Computed values

We ran r2SCAN on Cd4SeTe3 (Cmmm, no. 65) (in the Ca4SeTe3 lattice) and found that its average nearest-neighbour interatomic distance is 3.103 angstrom and its avg. NN distance at the Cd site (6 neighbors) is 3.137 angstrom.